First-principles data

compound  space group  system  theory  remark  result
SrZrV₂O₈  #164  -  r2SCAN  -  B/G ratio 2.71; longitudinal sound velocity vL 5.61 km s⁻¹; transverse wave speed cT 2.79 km s⁻¹; average sound speed v_avg 3.13 km s⁻¹; ΘD 372 K; κ_min 0.99 W/m·K
KTeF₅  #57  -  r2SCAN  -  EFG tensor eigenvalue Vzz for K -0.44 ×10²¹ V/m²; EFG asymmetry (K) 0.22; abs(CQ) for K 0.637 MHz; K NQR frequency ν_NQR (highest line) 0.321 MHz; EFG tensor eigenvalue Vzz for Te -41.2 ×10²¹ V/m²; EFG asymmetry (Te) 0.06
BaPt₂Ga₂  #70  -  r2SCAN  -  ε1 at 633 nm 0.06; dielectric loss factor ε″ at 633 nm wavelength 12
KAgPuTeSe₂  #11  -  r²SCAN+rVV10  -  occupied Pu 5f band center relative to the Fermi level -1.50 eV; electron occupation of the 5s subshell per tellurium atom 1.8; occupied Te 5s band center relative to the Fermi level -10.70 eV; electron occupation of the 5p subshell per tellurium atom 4.5; occupied Te 5p band center relative to the Fermi level -1.95 eV; electron occupation of the 4p subshell per selenium atom 4.6
AlZr₄S₈  #216  -  r2SCAN  -  electron occupation of the 3p subshell per aluminum atom 1.5; electron occupation of the 4d subshell per zirconium atom 2.8; electron occupation of the 3p subshell per sulfur atom 4.6; occupied S 3p band center relative to the Fermi level -4.23 eV
Tm₂CdS₄  #227  -  r2SCAN  -  largest ωLO among the polar modes 327 cm⁻¹
1L-PtTeS/1L-WS₂  -  -  r²SCAN+rVV10 with HSE06 band edges  -  conduction band offset (PtTeS relative to WS₂) -1.41 eV
C₃₀H₂₈N₄  #2  -  r²SCAN+rVV10  -  mean C Bader volume 9.7 Å³; mean H Bader volume 6.8 Å³; mean N Bader volume 16.6 Å³
diamond-cubic Ge  #227  complex formed by a substitutional Bi atom and a substitutional Sn atom (Bi_{Ge}–Sn_{Ge})  HSE06  -  E_bind (EF at the VBM, energy cost of separating the pair) -0.02 eV; E_bind (EF at midgap, energy cost of separating the pair) -0.02 eV; E_bind (EF at the CBM, energy cost of separating the pair) -0.02 eV; E_bind (neutral pair from neutral constituents, energy cost of separating the pair) -0.02 eV
CaZn₂Sb₂  #164  native Sb interstitial (Sbᵢ), in the growth that favours it most  r²SCAN+rVV10 with HSE06 band edges  further charges may be stable  E_form at the VBM (q = 0) 2.79 eV; E_form at the VBM (q = -1) 2.80 eV
AlSb  #216  p-type carriers  HSE06 + SOC  -  maximum PF/τ at 600 K with a Seebeck coefficient of at least 100 μV/K in magnitude 17 ×10¹⁰ W/(m K² s); maximum PF/τ at 900 K with a Seebeck coefficient of at least 100 μV/K in magnitude 37 ×10¹⁰ W/(m K² s)
Ag₃NbS₂TeSe  #8  +2% biaxial strain in the (001) plane, other dimensions held  WC  -  computed band gap 1.2 eV
HfNiAl  #189  -  r2SCAN  -  EFG tensor eigenvalue Vzz for Hf 10.4 ×10²¹ V/m²; EFG asymmetry (Hf) 0.46; abs(CQ) for Hf 847 MHz; Hf NQR frequency ν_NQR (highest line) 178 MHz; EFG tensor eigenvalue Vzz for Al 0.89 ×10²¹ V/m²; EFG asymmetry (Al) 0.27
Y₂Rh₃Cu  #166  neutral vacant Cu site (Va_{Cu}), 24-atom cell, from the pure elements  rev-vdW-DF2  doubtful: it includes the strain energy of another functional's geometry  E_form 2.0 eV
Na₂MoReO₆  #14  -  r²SCAN+U  -  average Bader charge of Na 0.90 e; average Bader charge of Mo 2.26 e; average Bader charge of Re 2.98 e; average Bader charge of O -1.17 e
TiFeCoIn  #216  -  MACE-MPA-0 (machine-learned potential)  -  formation energy per atom -0.1 eV/atom